First-principles data

Hf2Al6Ge [C2/m] | DFT (r2SCAN) | formation energy per atom -0.3 eV per atom
MgB2O4 [C2/c] | vdW-DF2 | formation energy per atom -2.8 eV per atom